Simulation summary

Within r2SCAN, ZnCuNaTe2 (P3m1) is found to have a unit cell volume (5 atoms) of 128.5 Å³. Cu2Ag3Co (P3m1) was studied in PET-OMat-S (machine-learned potential), where its cell volume V (6 atoms) equals 88.83 Å³. Al2YScO6 (Imm2) was studied in MACE-MPA-0+D3(BJ) (machine-learned potential), where its cell volume equals 197.3 Å³ and its number of formula units Z equals 2. Within mBEEF, Ni2IrRuSi8 (P4/mmm) is found to have a conventional cell volume of 165.6 Å³ and a number of atoms in the cell of 12. Within r2SCAN, alpha-GaN is found to have a volume of the unit cell of 45.74 Å³ and a number of atoms in the cell of 4. 3R-AlCuO2 was studied in MACE-MPA-0 (machine-learned potential), where its cell volume (hexagonal axes) equals 123.8 Å³ and its number of atoms in the cell equals 12. Zn2Ag2SiO5 (P1) was studied in r2SCAN, where its volume of the unit cell (Z = 2) equals 276.0 Å³. Within r2SCAN, InNaCs2Cl6 (Fm-3m) is found to have a unit-cell volume of 1176 Å³, a number of formula units Z of 4 and a volume per atom of 29.39 Å³. Cu2Yb (Fd-3m) was studied in PET-OMat-S (machine-learned potential), where its unit cell volume equals 391.7 Å³ and its number of atoms in the cell equals 24. Within r2SCAN+U, NiMg2O3 (P-3m1) is found to have a volume of the unit cell of 55.44 Å³ and a number of formula units Z of 1. Within r2SCAN+rVV10, Hf3Rb4Se14 (C2/c) is found to have a unit cell volume (Z = 4) of 2546 Å³. Within LDA, In2GaSb2Bi (Imm2) is found to have a unit cell volume (Z = 2) of 396.9 Å³. Within r2SCAN+rVV10, Os2LaGe2 (I4/mmm) is found to have a unit cell volume of 186.7 Å³, a number of formula units Z of 2 and a volume per atom of 18.67 Å³. B2 LaMg (Pm-3m) was studied in PBE, where its volume of the conventional unit cell (2 atoms) equals 62.34 Å³. Within HSE06, PtCaF6 (R-3m) is found to have a unit cell volume (hexagonal axes) of 305.0 Å³ and a number of atoms in the cell of 24. AgBiSe2 (Fd-3m) was studied in r2SCAN, where its volume of the conventional unit cell equals 1594 Å³ and its number of atoms in the cell equals 64. AgTl2Rb3O2S (P-4m2) was studied in r2SCAN, where its cell volume V equals 271.9 Å³, its number of formula units Z equals 1 and its volume per atom equals 30.21 Å³. Within LDA, Au4PdY (F-43m) is found to have a cell volume V (24 atoms) of 436.2 Å³. Within LDA, AlIn3B2N6 (P31m) is found to have a conventional cell volume of 129.5 Å³ and a number of formula units Z of 1. Within r2SCAN, RbIO4 (I41/a) is found to have a unit-cell volume of 457.2 Å³ and a number of atoms in the cell of 24. Within r2SCAN+rVV10, CaCo2O4 (Pnma) is found to have a conventional cell volume (28 atoms) of 257.9 Å³. Within PBE, In (P6/mmm) (remark: doubtful) is found to have a unit cell volume of 84.49 Å³ and a number of atoms in the cell of 3. Mo4Se3Te5 (Cm) was studied in r2SCAN+rVV10, where its conventional cell volume equals 573.0 Å³, its number of formula units Z equals 2 and its volume per atom equals 23.88 Å³. Within BEEF-vdW, In2PdPtTi2 (P-6m2) is found to have a cell volume of 107.5 Å³ and a number of atoms in the cell of 6.